First-principles data

| Formula | Space group | Case | Theory | Result |
|---|---|---|---|---|
| In1 Ti1 Zr2 | P4/mmm | - | PET-MAD-S 1.6 (machine-learned potential) | lowest optical phonon at the zone centre (negative if imaginary) 92.79 cm⁻¹ |
| HfTi2Ge | P42/n | no spin | r²SCAN+rVV10 | volume 18 Å³ per atom |